Computed values

Al3 As2 P1 (space group P3m1, trigonal) by LDA → unit-cell volume 129.5 Å³, number of atoms in the cell 6
Cs1 Gd1 Lu1 O4 Rb1 (space group P2/m, monoclinic) by r²SCAN+rVV10 → unit cell volume (8 atoms) 139.4 Å³, volume per atom 17.43 Å³
Cu1 O1 P1 Pd1 (space group P4/nmm, tetragonal) by MS-PBEl → unit-cell volume (Z = 2) 125.8 Å³, volume per atom 15.72 Å³
As2 Ca3 (space group Pnma, orthorhombic) by r2SCAN → volume of the unit cell 543.0 Å³, number of atoms in the cell 20
wurtzite Si0.5Ge0.5 (space group P63mc, hexagonal) by HSE06 → unit cell volume (4 atoms) 85.47 Å³, volume per atom 21.37 Å³
F1 N1 Re1 (space group P21/c, monoclinic) by PBE → unit cell volume (12 atoms) 139.7 Å³
bcc Ti by vdW-DF3-opt1 → cell volume (2 atoms) 33.02 Å³, volume per atom 16.51 Å³
ScSiSe3 (space group R-3) by HSE06+D3 → cell volume (hexagonal axes) 746.3 Å³, number of atoms in the cell 30
cinnabar HgTe by r2SCAN → unit cell volume 196.4 Å³, number of atoms in the cell 6
Cu5 Ir1 (space group P4/mmm, tetragonal) by HSE06 → unit cell volume 74.42 Å³, number of formula units Z 1
C12H9Cl2N5OZn2 (space group C2/c) by r²SCAN+rVV10 → cell volume V (Z = 4) 1412 Å³
La2 Pd1 Ru1 (space group Amm2, orthorhombic) by r2SCAN → cell volume V 195.4 Å³, number of formula units Z 2